Computed values

| compound | space group | theory | states at the Fermi level per eV per atom of its element (As 4s) | states at the Fermi level per eV per atom of its element (As 4p) | states at the Fermi level per eV per atom of its element (Te 5s) | states at the Fermi level per eV per atom of its element (Te 5p) |
|---|---|---|---|---|---|---|
| K3As2Te4 | C2/c | r2SCAN+rVV10 | 0.079 | 0.59 | 0.025 | 0.40 |